Calculated properties

With rVV10, we obtain for L10 FeCo [P4/mmm] a unit cell volume of 23.26 Å³, a number of atoms in the cell of 2 and a volume per atom of 11.63 Å³.

With DFT-PBEsol, we obtain for SrHfO3 [P4/mbm] (remark: doubtful) a unit cell volume of 134.8 Å³, a number of atoms in the cell of 10 and a volume per atom of 13.48 Å³.